{"formula": "In3P2As", "sg": "Imm2", "xc": "DFT (PBE)", "unit cell volume (Z = 2) [Å³]": 329.4}
{"formula": "AlCrFeScTe6", "sg": "No. 11", "xc": "r²SCAN+rVV10", "unit cell volume (Z = 2) [Å³]": 586.4, "volume per atom [Å³]": 29.32}
{"formula": "Ca2O4V", "sg": "No. 64", "xc": "r²SCAN+U+rVV10", "conventional cell volume (Z = 4) [Å³]": 329.3, "volume per atom [Å³]": 11.76}
{"formula": "pyrochlore neodymium zirconium oxide", "xc": "r²SCAN0", "unit cell volume [Å³]": 1213, "number of formula units Z": 8}
{"formula": "NdTe4Tl", "sg": "No. 125", "xc": "r²SCAN+rVV10", "conventional cell volume (Z = 2) [Å³]": 409.8, "volume per atom [Å³]": 34.15}
{"formula": "BiMnO6Sc2", "sg": "No. 146", "xc": "DFT (PBE)", "unit-cell volume (hexagonal axes, 30 atoms) [Å³]": 377.9, "volume per atom [Å³]": 12.60}
{"formula": "GeHfTa", "sg": "No. 62", "xc": "r2SCAN meta-GGA", "volume of the conventional unit cell [Å³]": 216.6, "number of atoms in the cell": 12}
{"formula": "BaO6PbSnTi", "sg": "No. 6", "xc": "DFT (PBEsol)", "unit cell volume [Å³]": 136.1, "number of formula units Z": 1}
{"formula": "InGa2AlAs4", "sg": "I-42m", "xc": "r2SCAN meta-GGA", "volume of the conventional unit cell [Å³]": 385.7, "number of atoms in the cell": 16}
{"formula": "Cu3Ir", "sg": "No. 129", "xc": "DFT (PBEsol)", "conventional cell volume [Å³]": 97.32, "number of formula units Z": 2}
{"formula": "Sr2SiO4 (distrontium silicate)", "sg": "No. 70", "xc": "r2SCAN meta-GGA", "volume of the unit cell (56 atoms) [Å³]": 845.6}
{"formula": "Ni4S", "sg": "P-421c", "xc": "r2SCAN meta-GGA", "unit-cell volume (Z = 2) [Å³]": 108.9}
{"formula": "AlIn5N7Y", "sg": "No. 160", "xc": "DFT (PBEsol)", "volume of the conventional unit cell (hexagonal axes, 42 atoms) [Å³]": 513.2}
{"formula": "KLi4Rb3Te4", "sg": "No. 42", "xc": "PET-OMat-S+D3(BJ) (machine-learned potential)", "cell volume [Å³]": 1452, "number of atoms in the cell": 48}
{"formula": "BGaIn2Sb4", "sg": "No. 6", "xc": "DFT (PBEsol)", "cell volume V [Å³]": 227.4, "number of formula units Z": 1}
{"formula": "LaTiPd2Zn", "sg": "I-4m2", "xc": "r²SCAN+rVV10", "conventional cell volume [Å³]": 195.4, "number of atoms in the cell": 10}